Within r2SCAN, SrPtP in P213 is found to have an average atomic basin volume of strontium from Bader analysis of 18.7 Å³, an average atomic basin volume of platinum from Bader analysis of 26.6 Å³ and an average atomic basin volume of phosphorus from Bader analysis of 20.1 Å³. The (102) facet of Sc2Pt2GeTe in I-42d was studied in r2SCAN (remark: may be polar), where its E_surf equals 1.30 J m⁻². Within r2SCAN+rVV10, Ho2(CO3)(OH)4 in P21/c (remark: 4f levels left out) is found to have an E above hull of 0.0 meV per atom and a crystal density of 5.47 g cm⁻³. YCu2Ga2 in I4/mmm (constrained to the YZn2Ga2 lattice) was studied in PBEsol, where its electron-phonon resistivity at 300 K equals 14.8 micro-ohm cm. Within r2SCAN+rVV10, PuOBr in P4/nmm is found to have a d_NN(Pu–O) of 2.34 Å and a d_NN(Pu–Br) of 3.20 Å. F incorporated on the O sublattice (F_O) in α-Y2TiO5 (4c lattice site at (0.49, 0.25, 0.11) in reduced coordinates) was studied in r2SCAN with HSE06 band edges (remark: further charges may be stable), where its (1+/0) donor level above the valence band equals 4.31 eV and its (1+/0) donor level below the conduction band equals 0.88 eV. C8H7ClO2S in P21/c was studied in r2SCAN+rVV10, where its average atomic basin volume of carbon from Bader analysis equals 9.7 Å³, its average atomic basin volume of hydrogen from Bader analysis equals 5.2 Å³, its average atomic basin volume of oxygen from Bader analysis equals 16.2 Å³, its average atomic basin volume of sulfur from Bader analysis equals 25.0 Å³ and its average atomic basin volume of chlorine from Bader analysis equals 29.2 Å³. Within MACE-MPA-0 (machine-learned potential), Sc2SbTe in R-3m is found to have a volume of 25.7 Å³/atom. melt-quenched amorphous W0.79Ta0.21 was studied in r2SCAN (remark: a learned potential made the glass; some cells are partly ordered), where its Kubo-Greenwood dc resistivity at T = 300 K equals 140 micro-ohm cm. Within HSE06, AgNi2VS4 in P-42m (+2.4% strain along the [110] axis, no transverse cell relaxation) is found to have a largest local spin magnetic moment μ_spin of 0.968 μB, an E_strain of 2.363 meV per atom and a uniaxial stress (tension positive) of 1.405 GPa. double perovskite Ba2CaTeO6 (absolute temperature 600 K) was studied in r2SCAN, where its 3rd-order/2nd-order force ratio in percent for thermal displacements with classical statistics equals 20, its 100 × τ_4ph⁻¹/τ_total⁻¹ for heat-carrying modes equals 37 and its percentage of κ_lat carried by phonon coherences equals 20. SrHfAs2O8 in P-3m1 was studied in PET-OMat-S (machine-learned potential), where its lowest Γ-point phonon frequency excluding acoustic modes (imaginary reported as negative) equals -65.54 1/cm. BaSrZnGe in Amm2 was studied in PET-OMat-S (machine-learned potential), where its bulk modulus equals 22 GPa. Within r2SCAN+U, LiCrGe2O6 in C2/c is found to have an E_form of -2.10 eV per atom. CuTcO4 in Fd-3m was studied in r2SCAN+U+rVV10, where its crystal density equals 4.77 g cm⁻³ and its E_hull (compound itself excluded from the hull) equals 44 meV per atom. Within HSE06, copper-site terbium in orthorhombic Cu3NbSe2S2 in No. 35 (Wyck. 4c, x/a = 0.25, y/b = 0.25, z/c = 0.48) (remark: further charges may be stable; 4f levels left out) is found to have a (2+/1+) double donor level above the valence band of 0.81 eV, a (2+/1+) double donor level below the conduction band of 1.51 eV, a (1+/0) donor level above the valence band of 1.68 eV and a (1+/0) donor level below the conduction band of 0.64 eV.